Computed values

Task: estimate the r²SCAN + spin-orbit coupling result for electrons in orthorhombic LiYbBi [Pnma, #62] (remark: The undoped crystal's own electrons and holes change the coefficient by 10 μV/K or more up to 10²⁰ per cm³ at 300 K, up to 10²¹ at 600 K and up to 10²¹ at 900 K, and the second set's often at heavier doping and lower temperature too. Those values hang on the overlap, and on giving electrons and holes the same relaxation time. r2SCAN can close a real gap).
Answer: highest power factor over relaxation time (300 K) 17 ×10¹⁰ W/(m K² s), highest power factor over relaxation time (600 K) 35 ×10¹⁰ W/(m K² s) and highest power factor over relaxation time (900 K) 45 ×10¹⁰ W/(m K² s)

Task: estimate the HSE06 + spin-orbit coupling result for electrons in hexagonal HfAuGa [P-6m2, #187].
Answer: highest power factor over relaxation time (300 K) 2.6 ×10¹⁰ W/(m K² s), highest power factor over relaxation time (600 K) 5.2 ×10¹⁰ W/(m K² s) and highest power factor over relaxation time (900 K) 5.6 ×10¹⁰ W/(m K² s)

Q: What does r²SCAN + spin-orbit coupling give for electrons in monoclinic LaAlTe₂ [Pm, #6] (remark: The undoped crystal's own electrons and holes change the coefficient by 10 μV/K or more up to 10¹⁸ per cm³ at 600 K and up to 10¹⁹ at 900 K, and the second set's often at heavier doping and lower temperature too. Those values, of which some even have their sign reversed, hang on the gap, and on giving electrons and holes the same relaxation time. r2SCAN usually makes a gap too narrow. HSE06 gives these bands a gap of 0.56 eV)?
A: The highest power factor over relaxation time (with a coefficient of at least 100 microvolt per K, 300 K) is 6.7 ×10¹⁰ W/(m K² s).

Task: estimate the r²SCAN + spin-orbit coupling result for holes in orthorhombic Na₂ZnS₂ [Ibam, #72].
Answer: highest power factor over relaxation time (300 K) 13 ×10¹⁰ W/(m K² s), highest power factor over relaxation time (600 K) 29 ×10¹⁰ W/(m K² s) and highest power factor over relaxation time (900 K) 35 ×10¹⁰ W/(m K² s)

Q: What does r²SCAN + spin-orbit coupling give for holes in orthorhombic barium gallate [Cmc2₁, #36] (remark: The holes are so heavy that they may hop rather than move in bands, which the calculation assumes)?
A: The highest power factor over relaxation time (300 K) is 4.8 ×10¹⁰ W/(m K² s), the highest power factor over relaxation time (600 K) is 5.2 ×10¹⁰ W/(m K² s) and the highest power factor over relaxation time (900 K) is 5.5 ×10¹⁰ W/(m K² s).

Task: estimate the HSE06 + spin-orbit coupling result for holes in orthorhombic sodium aurate [Cmcm, #63].
Answer: highest power factor over relaxation time (300 K) 13 ×10¹⁰ W/(m K² s), highest power factor over relaxation time (600 K) 34 ×10¹⁰ W/(m K² s) and highest power factor over relaxation time (900 K) 51 ×10¹⁰ W/(m K² s)

Task: estimate the HSE06 + spin-orbit coupling result for holes in rhombohedral AgCoS₂ [R-3m, #166].
Answer: highest power factor over relaxation time (300 K) 7.3 ×10¹⁰ W/(m K² s), highest power factor over relaxation time (600 K) 22 ×10¹⁰ W/(m K² s) and highest power factor over relaxation time (900 K) 39 ×10¹⁰ W/(m K² s)

Task: estimate the r²SCAN + spin-orbit coupling result for holes in Ga3BN4 [Cm].
Answer: highest power factor over relaxation time (300 K) 5.8 ×10¹⁰ W/(m K² s), highest power factor over relaxation time (600 K) 24 ×10¹⁰ W/(m K² s) and highest power factor over relaxation time (900 K) 49 ×10¹⁰ W/(m K² s)

Task: estimate the HSE06 + spin-orbit coupling result for holes in monoclinic K₂C₂O₄·H₂O [C2/c, #15] (remark: The holes are so heavy that they may hop rather than move in bands, which the calculation assumes).
Answer: highest power factor over relaxation time (600 K) 5.0 ×10¹⁰ W/(m K² s) and highest power factor over relaxation time (900 K) 4.9 ×10¹⁰ W/(m K² s)

Task: estimate the r²SCAN + spin-orbit coupling result for electrons in monoclinic AlV₃O₉ [C2/c, #15] (remark: The electrons are so heavy that they may hop rather than move in bands, which the calculation assumes).
Answer: highest power factor over relaxation time (300 K) 5.8 ×10¹⁰ W/(m K² s), highest power factor over relaxation time (600 K) 7.4 ×10¹⁰ W/(m K² s) and highest power factor over relaxation time (900 K) 7.6 ×10¹⁰ W/(m K² s)

Q: What does r²SCAN + spin-orbit coupling give for electrons in Y3Ag3TiS8 [R-3m] (remark: The undoped crystal's own electrons and holes change the coefficient by 10 μV/K or more up to 10¹⁸ per cm³ at 600 K and up to 10¹⁹ at 900 K, and the second set's often at heavier doping and lower temperature too. Those values, of which some even have their sign reversed, hang on the gap, and on giving electrons and holes the same relaxation time. r2SCAN usually makes a gap too narrow. HSE06 gives these bands a gap of 1.70 eV)?
A: The highest power factor over relaxation time (300 K) is 20 ×10¹⁰ W/(m K² s), the highest power factor over relaxation time (600 K) is 24 ×10¹⁰ W/(m K² s) and the highest power factor over relaxation time (900 K) is 23 ×10¹⁰ W/(m K² s).

Task: estimate the HSE06 + spin-orbit coupling result for electrons in hexagonal Sr₃Ca₃As₄P₂ [P-62m, #189].
Answer: highest power factor over relaxation time (with a coefficient of at least 100 microvolt per K, 300 K) 8.8 ×10¹⁰ W/(m K² s), highest power factor over relaxation time (with a coefficient of at least 100 microvolt per K, 600 K) 32 ×10¹⁰ W/(m K² s) and highest power factor over relaxation time (with a coefficient of at least 100 microvolt per K, 900 K) 73 ×10¹⁰ W/(m K² s)

Task: estimate the r²SCAN + spin-orbit coupling result for electrons in tetragonal Ag₆SiO₄(SO₄) [I4₁/amd, #141] (remark: The undoped crystal's own electrons and holes change the coefficient by 10 μV/K or more up to 10¹⁹ per cm³ at 300 K, up to 10²⁰ at 600 K and up to 10²⁰ at 900 K, and the second set's often at heavier doping and lower temperature too. Those values hang on the gap, and on giving electrons and holes the same relaxation time. r2SCAN usually makes a gap too narrow. HSE06 gives these bands a gap of 0.90 eV).
Answer: highest power factor over relaxation time (300 K) 3.4 ×10¹⁰ W/(m K² s), highest power factor over relaxation time (600 K) 8.9 ×10¹⁰ W/(m K² s) and highest power factor over relaxation time (900 K) 16 ×10¹⁰ W/(m K² s)

Task: estimate the HSE06 + spin-orbit coupling result for electrons in tetragonal ThSiSe [I4/mmm, #139].
Answer: highest power factor over relaxation time (600 K) 92 ×10¹⁰ W/(m K² s)

Task: estimate the HSE06 + spin-orbit coupling result for holes in lapieite (CuNiSbS₃).
Answer: highest power factor over relaxation time (300 K) 14 ×10¹⁰ W/(m K² s), highest power factor over relaxation time (600 K) 35 ×10¹⁰ W/(m K² s) and highest power factor over relaxation time (900 K) 45 ×10¹⁰ W/(m K² s)

Q: What does r²SCAN + spin-orbit coupling give for electrons in beta-NaFeO2-type magnesium silicon nitride?
A: The highest power factor over relaxation time (300 K) is 2.5 ×10¹⁰ W/(m K² s), the highest power factor over relaxation time (600 K) is 6.8 ×10¹⁰ W/(m K² s) and the highest power factor over relaxation time (900 K) is 12 ×10¹⁰ W/(m K² s).

Q: What does HSE06 + spin-orbit coupling give for holes in tetragonal NiSi₃P₄ [I-42m, #121]?
A: The highest power factor over relaxation time (with a coefficient of at least 100 microvolt per K, 300 K) is 19 ×10¹⁰ W/(m K² s).

Task: estimate the r²SCAN + spin-orbit coupling result for holes in tetragonal BeZnGe₂As₄ [I-42m, #121] (remark: The undoped crystal's own electrons and holes change the coefficient by 10 μV/K or more up to 10¹⁹ per cm³ at 300 K, up to 10²⁰ at 600 K and up to 10²⁰ at 900 K, and the second set's often at heavier doping and lower temperature too. Those values, of which some even have their sign reversed, hang on the gap, and on giving electrons and holes the same relaxation time. r2SCAN can close a real gap. HSE06 gives these bands a gap of 0.37 eV).
Answer: highest power factor over relaxation time (300 K) 8.0 ×10¹⁰ W/(m K² s), highest power factor over relaxation time (600 K) 30 ×10¹⁰ W/(m K² s) and highest power factor over relaxation time (900 K) 60 ×10¹⁰ W/(m K² s)

Q: What does r²SCAN + spin-orbit coupling give for holes in hexagonal Bi₃(TeO₆)(BO₃) [P6₃, #173]?
A: The highest power factor over relaxation time (300 K) is 9.2 ×10¹⁰ W/(m K² s), the highest power factor over relaxation time (600 K) is 17 ×10¹⁰ W/(m K² s) and the highest power factor over relaxation time (900 K) is 22 ×10¹⁰ W/(m K² s).

Task: estimate the r²SCAN + spin-orbit coupling result for holes in GaAlSb2 [P-4m2] (remark: The undoped crystal's own electrons and holes change the coefficient by 10 μV/K or more up to 10¹⁸ per cm³ at 600 K and up to 10¹⁹ at 900 K, and the second set's often at heavier doping and lower temperature too. Those values hang on the gap, and on giving electrons and holes the same relaxation time. r2SCAN usually makes a gap too narrow. HSE06 gives these bands a gap of 0.86 eV).
Answer: highest power factor over relaxation time (300 K) 4.8 ×10¹⁰ W/(m K² s), highest power factor over relaxation time (600 K) 18 ×10¹⁰ W/(m K² s) and highest power factor over relaxation time (900 K) 38 ×10¹⁰ W/(m K² s)

Q: What does HSE06 + spin-orbit coupling give for holes in trigonal AlGeP [P3m1, #156]?
A: The highest power factor over relaxation time (with a coefficient of at least 100 microvolt per K, 300 K) is 4.1 ×10¹⁰ W/(m K² s) and the highest power factor over relaxation time (with a coefficient of at least 100 microvolt per K, 600 K) is 14 ×10¹⁰ W/(m K² s).

Task: estimate the HSE06 + spin-orbit coupling result for holes in tetragonal Zn₂TeS [P-4m2, #115].
Answer: highest power factor over relaxation time (with a coefficient of at least 100 microvolt per K, 300 K) 2.7 ×10¹⁰ W/(m K² s)

Task: estimate the r²SCAN + spin-orbit coupling result for electrons in half-Heusler TiIrSb [F-43m, #216] (remark: The undoped crystal's own electrons and holes change the coefficient by 10 μV/K or more up to 10¹⁹ per cm³ at 900 K, and the second set's often at heavier doping and lower temperature too. Those values hang on the gap, and on giving electrons and holes the same relaxation time. HSE06 gives these bands a gap of 1.59 eV).
Answer: highest power factor over relaxation time (300 K) 16 ×10¹⁰ W/(m K² s), highest power factor over relaxation time (600 K) 51 ×10¹⁰ W/(m K² s) and highest power factor over relaxation time (900 K) 78 ×10¹⁰ W/(m K² s)

Q: What does r²SCAN + spin-orbit coupling give for holes in monoclinic Ta₂PtSe₇ [C2/m, #12] (remark: The undoped crystal's own electrons and holes change the coefficient by 10 μV/K or more up to 10²⁰ per cm³ at 300 K, up to 10²¹ at 600 K and up to 10²¹ at 900 K, and the second set's often at heavier doping and lower temperature too. Those values, of which some even have their sign reversed, hang on the overlap, and on giving electrons and holes the same relaxation time. r2SCAN can close a real gap. HSE06 gives these bands no gap)?
A: The highest power factor over relaxation time (300 K) is 1.2 ×10¹⁰ W/(m K² s), the highest power factor over relaxation time (600 K) is 2.8 ×10¹⁰ W/(m K² s) and the highest power factor over relaxation time (900 K) is 3.8 ×10¹⁰ W/(m K² s).

Q: What does HSE06 + spin-orbit coupling give for electrons in tetragonal Li₄SrN₂ [I4₁/amd, #141]?
A: The highest power factor over relaxation time (with a coefficient of at least 100 microvolt per K, 300 K) is 2.3 ×10¹⁰ W/(m K² s), the highest power factor over relaxation time (with a coefficient of at least 100 microvolt per K, 600 K) is 6.3 ×10¹⁰ W/(m K² s) and the highest power factor over relaxation time (with a coefficient of at least 100 microvolt per K, 900 K) is 16 ×10¹⁰ W/(m K² s).

Task: estimate the HSE06 + spin-orbit coupling result for electrons in monoclinic PbSe₃ [P2₁/m, #11].
Answer: highest power factor over relaxation time (with a coefficient of at least 100 microvolt per K, 300 K) 5.4 ×10¹⁰ W/(m K² s)

Task: estimate the r²SCAN + spin-orbit coupling result for electrons in PbFCl-type samarium oxychloride.
Answer: highest power factor over relaxation time (300 K) 12 ×10¹⁰ W/(m K² s), highest power factor over relaxation time (600 K) 30 ×10¹⁰ W/(m K² s) and highest power factor over relaxation time (900 K) 51 ×10¹⁰ W/(m K² s)

Q: What does r²SCAN + spin-orbit coupling give for electrons in monoclinic LiCaGaN₂ [P2₁/c, #14]?
A: The highest power factor over relaxation time (with a coefficient of at least 100 microvolt per K, 300 K) is 2.2 ×10¹⁰ W/(m K² s) and the highest power factor over relaxation time (with a coefficient of at least 100 microvolt per K, 600 K) is 33 ×10¹⁰ W/(m K² s).

Task: estimate the r²SCAN + spin-orbit coupling result for electrons in orthorhombic In₂SnO₅ [Cmcm, #63].
Answer: highest power factor over relaxation time (300 K) 2.0 ×10¹⁰ W/(m K² s), highest power factor over relaxation time (600 K) 5.5 ×10¹⁰ W/(m K² s) and highest power factor over relaxation time (900 K) 9.8 ×10¹⁰ W/(m K² s)

Q: What does HSE06 + spin-orbit coupling give for electrons in CdGa4As4S [R3m]?
A: The highest power factor over relaxation time (300 K) is 1.8 ×10¹⁰ W/(m K² s) and the highest power factor over relaxation time (600 K) is 6.4 ×10¹⁰ W/(m K² s).

Q: What does r²SCAN + spin-orbit coupling give for holes in triclinic BiCuS [P1, #1] (remark: The undoped crystal's own electrons and holes change the coefficient by 10 μV/K or more up to 10²¹ per cm³ at 300 K, up to 10²¹ at 600 K and up to 10²¹ at 900 K, and the second set's often at heavier doping and lower temperature too. Those values, of which some even have their sign reversed, hang on the overlap, and on giving electrons and holes the same relaxation time. r2SCAN can close a real gap. HSE06 gives these bands no gap)?
A: The highest power factor over relaxation time (300 K) is 0.90 ×10¹⁰ W/(m K² s), the highest power factor over relaxation time (600 K) is 3.6 ×10¹⁰ W/(m K² s) and the highest power factor over relaxation time (900 K) is 5.7 ×10¹⁰ W/(m K² s).

Q: What does HSE06 + spin-orbit coupling give for holes in BaGeOF4 [Pbcm]?
A: The highest power factor over relaxation time (300 K) is 23 ×10¹⁰ W/(m K² s), the highest power factor over relaxation time (600 K) is 31 ×10¹⁰ W/(m K² s) and the highest power factor over relaxation time (900 K) is 36 ×10¹⁰ W/(m K² s).